Within r2SCAN+U+rVV10, Tl2NiCl8 [C2/m] is found to have a magnetic moment of 0.00 μB per formula unit. Pt5Co4 [I4/mmm] was studied in r2SCAN, where its magnetic moment equals 9.97 μB per formula unit. Within r2SCAN+rVV10, Ca3Ga2N4 [C2/c] is found to have a magnetic moment of 0.00 μB per formula unit. Within r2SCAN, WMgCa2O6 [P21/c] is found to have a magnetic moment of 0.00 μB per formula unit. Within r2SCAN+D4, Th2AsO5F [P-1] is found to have a magnetic moment of 0.00 μB per formula unit. Within r2SCAN, ReUK2O6 [Fm-3m] is found to have a magnetic moment of 3.0 μB per formula unit. Within r2SCAN, Ni4Zn3Sn [C2/m] is found to have a magnetic moment of 0.00 μB per formula unit. Within HSE06, Nb6Mg3O11 [P-3m1] is found to have a magnetic moment of 0.00 μB per formula unit.